DFT results

- skutterudite iron triantimonide: DFT (r2SCAN) conventional cell volume (Z = 8) 778.6 Å³
- TiSiC2 in P3m1: PET-OMat-S+D3(BJ) (machine-learned potential) conventional cell volume (Z = 3) 138.8 Å³, volume per atom 11.57 Å³
- Li2NiCrO4 in P2/m: r2SCAN+U conventional cell volume (8 atoms) 68.80 Å³
- GeS4Sc6 in #63: DFT (r2SCAN) conventional cell volume 825.4 Å³, number of formula units Z 4
- Si2CGe in P3m1: DFT-PBEsol conventional cell volume (8 atoms) 120.3 Å³
- CuHfS4Ti in #74: DFT (r2SCAN) conventional cell volume (Z = 4) 528.9 Å³, volume per atom 18.89 Å³
- AsIrPPb in #156: PET-OMAD-S (machine-learned potential) (remark: doubtful: it relaxed to a cell whose proportions differ from the given one's by over 8%) conventional cell volume 94.62 Å³, number of atoms in the cell 4
- MgScInC in P-6m2: SevenNet-l3i5 (machine-learned potential) conventional cell volume 151.2 Å³, number of formula units Z 2, volume per atom 18.90 Å³
- CrSe3Tl3 in #11: r2SCAN+rVV10 conventional cell volume (Z = 2) 371.4 Å³, volume per atom 26.53 Å³
- Ga2N3Y in #11: DFT-PBE conventional cell volume 161.8 Å³, number of atoms in the cell 12, volume per atom 13.49 Å³
- SrNiSn3 in Fmm2: r2SCAN+rVV10 conventional cell volume 483.5 Å³, number of atoms in the cell 20, volume per atom 24.17 Å³
- MgMo2O4 in #227: r2SCAN+U conventional cell volume 677.6 Å³, number of atoms in the cell 56, volume per atom 12.10 Å³
- GaMn2Mo in #123: DFT (r2SCAN) (remark: doubtful) conventional cell volume (Z = 1) 58.28 Å³
- CdCu3MnO6Sb in #5: r2SCAN+U conventional cell volume (Z = 2) 321.8 Å³
- F6KVZn in #74: PBE+U conventional cell volume (Z = 4) 584.6 Å³
- AlBP3Sb in #44: MACE-MPA-0 (machine-learned potential) (remark: doubtful: it relaxed to a cell whose proportions differ from the given one's by over 8%) conventional cell volume (Z = 2) 244.0 Å³, volume per atom 20.33 Å³
- AlCrRhTi in #216: DFT (r2SCAN) conventional cell volume 224.6 Å³, number of formula units Z 4
- GeO40Pd8Se15 in #1: HSE06+D3 conventional cell volume 909.4 Å³, number of atoms in the cell 64
- AlCaZn3 in #107: hybrid DFT (HSE06) conventional cell volume 197.8 Å³, number of formula units Z 2
- AlClSe in #59: MACE-MPA-0+D3(BJ) (machine-learned potential) conventional cell volume (Z = 2) 129.6 Å³
- O3PrTi in #167: DFT-PBE conventional cell volume (hexagonal axes, Z = 6) 366.2 Å³
- In2Al5As6Sb in R3m: r2SCAN+D3(BJ) conventional cell volume (hexagonal axes, Z = 3) 1045 Å³, volume per atom 24.87 Å³
- BGa2InP4 in #160: GFN1-xTB (tight binding) conventional cell volume (hexagonal axes) 497.0 Å³, number of atoms in the cell 24
- CeLi2Sc2Se6 in #12: DFT (r2SCAN) conventional cell volume 522.9 Å³, number of formula units Z 2
- Cu2La2O10Ti3 in #64: hybrid DFT (HSE06) conventional cell volume 845.9 Å³, number of formula units Z 4
- Al4Co2Ga in #38: DFT (r2SCAN) conventional cell volume (56 atoms) 756.0 Å³, volume per atom 13.50 Å³
- BaH6Ir in #166: SevenNet-0 (machine-learned potential) conventional cell volume (hexagonal axes) 307.6 Å³, number of atoms in the cell 24
- Zr3Fe in Cmcm: DFT-PBEsol conventional cell volume 306.6 Å³, number of formula units Z 4
- MgLaSn2 in P4/mmm: hybrid DFT (HSE06) conventional cell volume 106.8 Å³, number of formula units Z 1
- Ca4OPSb in #107: MACE-MPA-0 (machine-learned potential) conventional cell volume 343.3 Å³, number of formula units Z 2, volume per atom 24.52 Å³
- As2CoLaNi in #119: DFT (r2SCAN) conventional cell volume 176.5 Å³, number of atoms in the cell 10, volume per atom 17.65 Å³
- In2AlAsSb2 in P3m1: PBE+D3(BJ) conventional cell volume 182.9 Å³, number of atoms in the cell 6